formula  symmetry  case  functional  result
rhombohedral ordered InAs₀.₂Sb₀.₈  R3̄m  (112̄0)-oriented surface, thickness t = 6.3 Å  rev-vdW-DF2  work function 4.1 eV
triclinic BaCoRhO₆  P1  -  DFT-HSE06  magnitude of the largest Rh magnetic moment within atomic spheres 1.09 μ_B; magnitude of the largest Co magnetic moment within atomic spheres 0.85 μ_B; magnitude of the largest O magnetic moment within atomic spheres 0.38 μ_B
hexagonal La₂NiPtP₂  P6̄m2  -  DFT-r2SCAN  unscreened intraband plasma energy 2.83 eV; smallest principal Drude plasma energy ħω_p 1.67 eV; lowest plasmon frequency 14.24 eV; solar absorptance of an opaque sample 55 %; T_lum (film thickness 10 nm) 33 %; hyperbolic window width 0.00 eV
Li2CaI4  C2/m  -  DFT-HSE06  wavenumber of the lowest-lying optical phonon at the Brillouin zone centre (negative if imaginary) 29.42 cm⁻¹
tetragonal Zr₃MnIr₂  P4/mmm  -  DFT-r2SCAN  principal EFG component V_zz at the Mn site 1.61 ×10²¹ V/m²; Mn-site field-gradient asymmetry parameter 0.00; magnitude of the Mn quadrupole coupling constant 12.8 MHz; highest-frequency Mn NQR line 3.84 MHz
neighborite (sodium magnesium fluoride)  -  -  DFT-HSE06  computed band gap 9.4 eV
orthorhombic ScZrAg₆  Pmm2  -  DFT-r2SCAN  hyperbolic window width 0.00 eV; mean imaginary part of the interband dielectric function from 800 to 2500 nm 32
R-3m Bi2Te3(0001) on P4/nmm BiOF(001)  -  -  r²SCAN+rVV10  work of separation W_sep 0.301 J m⁻²; shortest nearest-neighbour distance across the interface 3.36 Å; interface dipole potential step ΔV -0.174 eV